Simulation summary

We ran GAM on tetragonal Co1 Hf4 Zn1 (P4/mmm, no. 123) (remark: another spin order may be lower) and found that its magnetic moment per formula unit is 0.64 μB.
We ran r²SCAN on orthorhombic Al7 Si2 Ti3 (Immm, no. 71) and found that its magnetic moment is 0.00 μB/formula unit.
When orthorhombic Cr1 In4 Sr1 (Cmcm, no. 63) is calculated with GGA-PBE (remark: another spin order may be lower), the net magnetisation per formula unit is 3.83 μ_B.
When rhombohedral Ca1 O12 P3 Sc1 Ti1 (R3c, no. 161) is calculated with r2SCAN+U, the net magnetic moment is 0.00 μB per formula unit.
When monoclinic Na3 Np2 S6 Zr1 (C2/m, no. 12) is calculated with r²SCAN, the total magnetic moment is 0.00 μB/formula unit.
We ran r²SCAN on orthorhombic Au2 Ge1 In1 (Pmmn, no. 59) and found that its magnetic moment per formula unit is 0.00 μB.
When monoclinic Co1 Pt3 (C2/m, no. 12) is calculated with r²SCAN, the magnetic moment per formula unit is 3.0 μB.
We ran r²SCAN on orthorhombic B2 Be2 Mo3 (Immm, no. 71) and found that its magnetic moment is 0.00 μB/formula unit.
When Rb4Ni3F12 (P2/m) is calculated with r2SCAN+U (remark: the magnetic order is undecided), the magnetic moment is 4.00 μB per formula unit.
When orthorhombic In1 Ir1 S1 (Pmn2₁, no. 31) is calculated with r²SCAN, the total spin moment per formula unit is 0.00 μB.
When monoclinic F6 Hg1 Zn2 (C2/m, no. 12) is calculated with HSE, the net magnetic moment is 0.00 μB per formula unit.
When orthorhombic Cu8 Ge4 Hg3 Os1 S8 Te8 (Imm2, no. 44) is calculated with r²SCAN, the net magnetic moment is 0.00 μB per formula unit.
When hexagonal Ni6 Sn1 Zn1 (P6̄m2, no. 187) is calculated with GGA-PBEsol (remark: other calculations of this phase find no net moment), the total magnetic moment is 0.93 μB per formula unit.
We ran r²SCAN on orthorhombic O4 Sc3 (Pnma, no. 62) and found that its magnetic moment per formula unit is 0.00 μB.
We ran r²SCAN on CuPdVO6 (P21212) and found that its total spin moment is 0.00 μB per formula unit.
When rhombohedral Cl6 Re1 (R3̄, no. 148) is calculated with GGA-PBEsol, the net magnetic moment is 0.98 μB per formula unit.
We ran r²SCAN on orthorhombic B6 Cu1 Ge1 (Cmce, no. 64) and found that its magnetic moment is 0.00 μB per formula unit.
When orthorhombic Ca2 Fe1 Ga1 O5 (Pnma, no. 62) is calculated with r2SCAN+U, the net moment per formula unit is 0.00 μB.
When hexagonal Rb1 Te2 Y1 (P6₃/mmc, no. 194) is calculated with r2SCAN+rVV10, the total spin moment is 0.00 μB per formula unit.
We ran r²SCAN on cubic Au4 Na1 Sm1 (F4̄3m, no. 216) (remark: 4f moments left out) and found that its total spin moment is 0.00 μB/formula unit.
When hexagonal C1 Nb2 S1 (P6̄m2, no. 187) is calculated with r²SCAN, the net magnetic moment is 0.00 μB per formula unit.
When tetragonal Ca1 P5 Th4 (I4/m, no. 87) is calculated with r²SCAN, the net moment is 0.00 μB/formula unit.
We ran r²SCAN on tetragonal Ca5 Pt3 (I4/mcm, no. 140) and found that its magnetic moment is 0.00 μB per formula unit.
When LaAlO3 (P-1) is calculated with r²SCAN, the total spin moment is 0.00 μB per formula unit.
We ran r²SCAN on rhombohedral La2 Zn17 (R3̄m, no. 166) and found that its total spin moment is 0.00 μB per formula unit.
When cubic Cr1 Ge1 (P2₁3, no. 198) is calculated with r²SCAN, the net magnetisation per formula unit is 0.00 μ_B.
We ran r²SCAN on tetragonal As1 Mg1 Mn1 (P4/nmm, no. 129) and found that its magnetic moment is 0.00 μB/formula unit.
We ran r2SCAN+rVV10 on monoclinic F3 N2 Ru2 (C2/c, no. 15) and found that its total magnetic moment per formula unit is 0.00 μB.
We ran r²SCAN on BaFe2ZrO6 (R3) and found that its total magnetic moment per formula unit is 0.00 μB.
When orthorhombic Co1 Si2 Ti1 Zr1 (F222, no. 22) is calculated with r²SCAN (remark: another spin order may be lower), the net magnetic moment is 1.65 μB per formula unit.
When rhombohedral La3 Mg2 N4 (R3̄m, no. 166) is calculated with r2SCAN+rVV10, the magnetic moment is 0.00 μB/formula unit.
When orthorhombic Au1 Bi1 O3 (Pnma, no. 62) is calculated with r²SCAN, the magnetic moment per formula unit is 0.00 μB.